crystal, symmetry, system, method, remark, result
Sn(PF6)F, P1, p-type carriers, HSE06 + spin-orbit coupling, "The holes are so heavy that they may hop rather than move in bands, which the calculation assumes", Seebeck coefficient α for a doping density of 1e+18/cm³ at 300 K 703 μV/K; Seebeck coefficient α for a doping density of 1e+19/cm³ at 300 K 504 μV/K; Seebeck coefficient α for a doping density of 1e+20/cm³ at 300 K 307 μV/K; Seebeck coefficient α for a doping density of 1e+21/cm³ at 300 K 116 μV/K
La8Co2S, C2/m, -, r²SCAN, -, magnitude of e²qQ/h at the S site 2.05 MHz; highest zero-field quadrupole resonance frequency of the S nuclei 1.05 MHz
LaAcO2(O2), Cm, -, r²SCAN, -, elastic shear modulus 49.7 GPa; modulus of elasticity in tension 131 GPa; Poisson's ratio ν 0.32; crystal density 7.27 g/cm^3; inverse volume compressibility 119 GPa; universal elastic anisotropy (AU) 0.30
ScTi2PdN, I4/mcm, -, PBEsol, -, softest optical mode frequency at q = 0 (negative if unstable) 64.92 cm-1; basal-plane ρe-ph at 300 K 57.82 μΩ·cm; phonon resistivity ρph parallel to c at T = 300 K 47.96 μΩ·cm; e-ph coupling constant 0.261; electron mean free path at 300 K 5.188 nm
lead zirconium oxide, Pbam, "point defect Tl_Pb, 4h position, fractional coordinates 0.19, 0.12, 0.5", DD-RSH-CAM, -, E(+/-) - E_VBM 1.44 eV; E_CBM - E(+/-) 2.94 eV
C8H10N4NiO6S2, P-1, -, r2SCAN+rVV10, -, shortest O–H bond length 0.98 Å; shortest N–H bond length 1.03 Å; shortest C–H bond length 1.08 Å; shortest C–O bond length 1.27 Å; shortest C–N bond length 1.34 Å; shortest C–S bond length 1.69 Å
NaCl-type gallium(II) telluride, -, -, HSE06, -, DOS near EF (about ±0.2 eV) 0.365 states/eV per atom; Fermi-surface average of vF 12.28 10⁵ m/s
V2MoSe6, C2/m, -, r2SCAN+D3(BJ), -, formation energy from the elements -0.72 eV per atom